With r2SCAN meta-GGA, we obtain for Sr<sub>2</sub>NBr [R-3m] a N quadrupolar coupling constant C<sub>Q</sub> (absolute value) of 0.518 MHz, a position of the highest-frequency peak in the nitrogen NQR spectrum of 0.388 MHz, an EFG tensor eigenvalue V<sub>zz</sub> for Br of 6.96 ×10²¹ V/m², a Br quadrupolar asymmetry parameter η<sub>Q</sub> of 0.00, a Br quadrupolar coupling constant C<sub>Q</sub> (absolute value) of 51.9 MHz and a position of the highest-frequency peak in the bromine NQR spectrum of 26.0 MHz.
With r2SCAN meta-GGA, we obtain for BiMgS2Br [C2/m] a net spin moment of 0.00 μB/atom.
With r2SCAN meta-GGA, we obtain for the 119Sn Mössbauer spectrum of Ba2In6Sn [P-3m1] a δ<sub>IS</sub> (Sn, rel. to CaSnO<sub>3</sub> or SnO<sub>2</sub>) of 2.19 mm/s, a quadrupolar splitting for Sn of 0.17 mm/s, an EFG tensor eigenvalue V<sub>zz</sub> for Sn of -2.06 ×10²¹ V/m² and a Sn quadrupolar asymmetry parameter η<sub>Q</sub> of 0.00.
With r2SCAN meta-GGA, we obtain for the (111) surface of Ni [Fm-3m] (14.0 Å film) an E<sub>vac</sub> − E<sub>F</sub> of 4.90 eV. In the lab, it shows a work function of 5.35 eV (fcc, single crystal, (111) face, photoemission).